Simulation summary

[r²SCAN+U] high-temperature clinopyroxene CrLiSi₂O₆: n(Cr 3d) per atom summed over filled states = 4.0, Cr 3d-band center vs. VBM (occupied states) = -2.00 eV, n(Si 3p) per atom summed over filled states = 0.9, Si 3p-band center vs. VBM (occupied states) = -5.25 eV, n(O 2p) per atom summed over filled states = 5.2, O 2p-band center vs. VBM (occupied states) = -3.48 eV
[HSE06 hybrid DFT] titanium vanadium carbide (TiV₂C₂) (No. 166), (11-20) facet, 8.8 Å film: work function = 3.33 eV
[r²SCAN+U] strontium nickel fluoride (SrNiF₅) (No. 15): ⟨q_Bader⟩(Sr) = 1.75 e, ⟨q_Bader⟩(Ni) = 1.77 e, ⟨q_Bader⟩(F) = -0.70 e
[HSE06 hybrid DFT] 4H-SiC, v(Si)-C(Si) pair (remark: C_Si–v_Si can rearrange into a lower defect; v_Si(-4) may not be converged; v_Si can rearrange into a lower defect): pair binding energy (Fermi energy at the conduction band edge, positive = bound) = 0.22 eV